DFT results

vdW-DF-cx run on RbCuVN2 (P-4m2) finished: volume of the unit cell (Z = 1) = 79.53 Å³, volume per atom = 15.91 Å³
DFT (r2SCAN) run on MnZr3N5 (No. 10) finished: volume of the unit cell = 241.7 Å³, number of atoms in the cell = 18
DFT-PBE run on cubic GeTe (No. 225) finished: volume of the unit cell (Z = 4) = 220.9 Å³, volume per atom = 27.61 Å³
DFT-PBEsol run on cubic double perovskite Ba2ZnWO6 finished: volume of the unit cell = 529.3 Å³, number of formula units Z = 4
hybrid DFT (HSE06) run on CsGaF4 (No. 123) finished: volume of the unit cell = 99.85 Å³, number of atoms in the cell = 6
PET-OMAD-S (machine-learned potential) run on β-NaN3 finished: volume of the unit cell (hexagonal axes) = 175.8 Å³, number of atoms in the cell = 12
r²SCAN+rVV10 run on Y2C3Sb (No. 12) finished: volume of the unit cell (24 atoms) = 433.2 Å³, volume per atom = 18.05 Å³
DFT (r2SCAN) run on BaSr2Ga4O9 (No. 155) (remark: doubtful) finished: volume of the unit cell (hexagonal axes, 48 atoms) = 587.3 Å³
DFT (r2SCAN) run on Zr12Al3N4 (No. 25) finished: volume of the unit cell = 341.8 Å³, number of atoms in the cell = 19
SCAN run on half-Heusler HfNiSi finished: volume of the unit cell = 187.9 Å³, number of atoms in the cell = 12
hybrid DFT (HSE06) run on Ca3ZnSi5O14 (P321) finished: volume of the unit cell = 265.2 Å³, number of formula units Z = 1
DFT (r2SCAN) run on TaAl (No. 65) finished: volume of the unit cell (Z = 2) = 66.24 Å³, volume per atom = 16.56 Å³